DFT results

P63/mmc PtSb(10-10) on Pnma NaMgF3(010)
functional: r2SCAN+rVV10
remark: this method failed a lab check: work of separation
work of interfacial separation: 0.26 J/m²

Fm-3m NaBr(100) on top of Fd-3m Ge(100)
functional: r2SCAN+rVV10
work of interfacial separation: 0.363 J/m²
d<sub>min</sub> (film–substrate): 3.08 Å
interface dipole: -1.03 eV

P-31m Ta2N(0001) on P6/mmm FeSn(0001)
functional: r2SCAN+rVV10
work of interfacial separation: 4.83 J/m²
d<sub>min</sub> (film–substrate): 2.49 Å
ΔΦ (Ta<sub>2</sub>N relative to FeSn): 0.13 eV

Pmmn CuTe(001) on I-42d CuInTe2(001)
functional: r2SCAN+rVV10
remark: this method failed a lab check: work of separation
work of interfacial separation: 0.16 J/m²